Calculated properties

Calculations on F4 In1 Na1 (P31) with hybrid DFT (HSE06) yield a calculated electronic band gap of 6.6 eV.
With DFT (r2SCAN), we obtain for Ac1 Ba2 O6 Rh1 (C2/m) a magnetization of 0.14 T and a spin polarisation at the Fermi level of -100 %.
Calculations on B1 Co1 Pt1 (Fdd2) with DFT (r2SCAN) yield a calculated electronic band gap of 0.0 eV.
Calculations on Pu3TeBr7 (P3m1) with r2SCAN+rVV10 yield an energy above the hull (EAH) of 79 meV/atom, a cohesive energy E_c of 3.96 eV per atom, a theoretical density of 5.76 g/cm^3 and an E_form (SOC) of -1.748 eV per atom.